Computed values

At the r²SCAN level, hexagonal ZnMn$_{3}$N$_{2}$ [P6$_{3}$/mmc, No. 194] shows a formation energy of -0.45 eV per atom.